## A15 Mo3Pt (space group Pm-3n, No. 223)
PBEsol+DMFT results
Sommerfeld coefficient: 10.684 mJ/(mol K²)

## hexagonal AcVGe3 (space group P63/mmc, No. 194)
r2SCAN results
distance to the convex hull: 0.0 meV atom⁻¹
atomisation energy per atom: 4.54 eV per atom
DOS(E_F): 0.10 per eV per atom
bare Sommerfeld coefficient: 1.15 mJ/(mol K²)
crystal density: 7.88 g/cm³
formation energy with SOC: -0.576 eV per atom

## tetragonal La2NiInC (space group P4/mmm, No. 123)
PBEsol+DMFT results
Sommerfeld coefficient: 14.195 mJ/(mol K²)

## hexagonal LaNi (space group P63/mmc, No. 194)
PBEsol+DMFT results
Sommerfeld coefficient: 4.272 mJ/(mol K²)
measured: LaNi (Cmcm): Sommerfeld coefficient 5 mJ/(mol K²)